First-principles data

1. monoclinic C12H10N2NiO4 (C2/c): r2SCAN+rVV10 shifted to the HSE06 gap onset of direct absorption at 1 per μm 4.69 eV, calculated onset above band gap 0.50 eV, onset of direct absorption at 10 per μm 4.82 eV, direct absorption at 589 nm 0.00 per μm, efficiency of an ideal solar cell 0.5 μm thick by direct absorption 0.0 %
2. tetragonal ScSnTe (P4/nmm), under 2 GPa pressure: r2SCAN (remark: without LO-TO splitting) top optical phonon 198 cm⁻¹